First-principles data

Calculations on In3Sn2Bi (space group P2_1/m) with DFT-r2SCAN yield a formation energy relative to the convex hull of 71 meV atom⁻¹, an energy of cohesion of 2.62 eV per atom, a D(EF) of 0.45 per eV per atom, a bare Sommerfeld coefficient of 6.36 mJ/(mol K²), a mass per unit volume of 7.77 g/cm3 and a SOC-corrected formation energy of 0.043 eV per atom.

Calculations on Ca7Mg (space group I4/mmm) with DFT-r2SCAN yield a formation energy relative to the convex hull of 27 meV atom⁻¹, an energy of cohesion of 2.03 eV per atom, a D(EF) of 1.08 per eV per atom, a bare Sommerfeld coefficient of 20.40 mJ/(mol K²) and a mass per unit volume of 1.59 g/cm3.

With DFT-r2SCAN, we obtain for Yb5Cu2Cd (space group I4/mcm) a formation energy relative to the convex hull of 0.0 meV atom⁻¹, an energy of cohesion of 2.62 eV per atom, a D(EF) of 0.78 per eV per atom, a bare Sommerfeld coefficient of 14.64 mJ/(mol K²), a mass per unit volume of 8.87 g/cm3 and a SOC-corrected formation energy of -0.253 eV per atom.

With DFT-r2SCAN, we obtain for Mg4AuGa (space group P4/mmm) a formation energy relative to the convex hull of 81 meV atom⁻¹, an energy of cohesion of 2.45 eV per atom, a D(EF) of 0.46 per eV per atom, a bare Sommerfeld coefficient of 6.54 mJ/(mol K²), a mass per unit volume of 4.57 g/cm3 and a SOC-corrected formation energy of -0.276 eV per atom.

Calculations on LaYAu2 (space group P4/mmm) with DFT-r2SCAN yield a formation energy relative to the convex hull of 75 meV atom⁻¹, an energy of cohesion of 4.58 eV per atom, a D(EF) of 0.59 per eV per atom, a bare Sommerfeld coefficient of 5.52 mJ/(mol K²), a mass per unit volume of 10.35 g/cm3 and a SOC-corrected formation energy of -0.875 eV per atom.

Calculations on LaCu2Zn5 (space group Immm) with DFT-r2SCAN yield a formation energy relative to the convex hull of 69 meV atom⁻¹, an energy of cohesion of 2.62 eV per atom, a D(EF) of 0.46 per eV per atom, a bare Sommerfeld coefficient of 8.64 mJ/(mol K²) and a mass per unit volume of 7.32 g/cm3.

With DFT-r2SCAN, we obtain for Pd12Au3Bi (space group P4/mmm) a formation energy relative to the convex hull of 13 meV atom⁻¹, an energy of cohesion of 3.97 eV per atom, a D(EF) of 1.00 per eV per atom, a bare Sommerfeld coefficient of 37.6 mJ/(mol K²), a mass per unit volume of 13.52 g/cm3 and a SOC-corrected formation energy of -0.097 eV per atom.

Calculations on Ca2LaGeN (space group P4/mmm) with DFT-r2SCAN yield a formation energy relative to the convex hull of 0.0 meV atom⁻¹, an energy of cohesion of 4.43 eV per atom, a D(EF) of 0.02 per eV per atom, a bare Sommerfeld coefficient of 0.25 mJ/(mol K²) and a mass per unit volume of 4.39 g/cm3.

Calculations on Sc4BBr3Cl2 (space group C2/m) with DFT-r2SCAN yield a formation energy relative to the convex hull of 0.0 meV atom⁻¹, an energy of cohesion of 4.59 eV per atom, a D(EF) of 0.42 per eV per atom, a bare Sommerfeld coefficient of 10.0 mJ/(mol K²) and a mass per unit volume of 3.67 g/cm3.

Calculations on Ti6CO2 (space group Pnnm) with DFT-r2SCAN yield a formation energy relative to the convex hull of 30 meV atom⁻¹, an energy of cohesion of 6.16 eV per atom, a D(EF) of 0.71 per eV per atom, a bare Sommerfeld coefficient of 15.03 mJ/(mol K²) and a mass per unit volume of 4.94 g/cm3.

Calculations on Ba7Pt3 (space group P63mc) with DFT-r2SCAN yield a formation energy relative to the convex hull of 64 meV atom⁻¹, an energy of cohesion of 3.73 eV per atom, a D(EF) of 0.65 per eV per atom, a bare Sommerfeld coefficient of 15.2 mJ/(mol K²), a mass per unit volume of 6.38 g/cm3 and a SOC-corrected formation energy of -0.564 eV per atom.

With DFT-r2SCAN, we obtain for SrZnAl2 (space group Cmcm) a formation energy relative to the convex hull of 63 meV atom⁻¹, an energy of cohesion of 2.87 eV per atom, a D(EF) of 0.30 per eV per atom, a bare Sommerfeld coefficient of 2.80 mJ/(mol K²) and a mass per unit volume of 3.78 g/cm3.

With DFT-r2SCAN, we obtain for TaIrPd2 (space group Amm2) a formation energy relative to the convex hull of 50 meV atom⁻¹, an energy of cohesion of 6.34 eV per atom, a D(EF) of 0.33 per eV per atom, a bare Sommerfeld coefficient of 3.16 mJ/(mol K²), a mass per unit volume of 16.16 g/cm3 and a SOC-corrected formation energy of -0.523 eV per atom.

With DFT-r2SCAN, we obtain for ordered Ag2Te0.5S2.5 (space group I4/m) a formation energy relative to the convex hull of 56 meV atom⁻¹, an energy of cohesion of 2.89 eV per atom, a D(EF) of 0.41 per eV per atom, a bare Sommerfeld coefficient of 4.85 mJ/(mol K²), a mass per unit volume of 6.14 g/cm3 and a SOC-corrected formation energy of -0.035 eV per atom.

Calculations on Ba4EuPd3O12 (space group C2/m) with DFT-r2SCAN yield a formation energy relative to the convex hull of 0.0 meV atom⁻¹, an energy of cohesion of 4.78 eV per atom, a D(EF) of 0.15 per eV per atom, a bare Sommerfeld coefficient of 7.0 mJ/(mol K²) and a mass per unit volume of 6.76 g/cm3.

Calculations on Sc2Rh5ZnB2 (space group P4/mbm) with DFT-r2SCAN yield a formation energy relative to the convex hull of 0.0 meV atom⁻¹, an energy of cohesion of 5.80 eV per atom, a D(EF) of 0.45 per eV per atom, a bare Sommerfeld coefficient of 10.5 mJ/(mol K²) and a mass per unit volume of 8.78 g/cm3.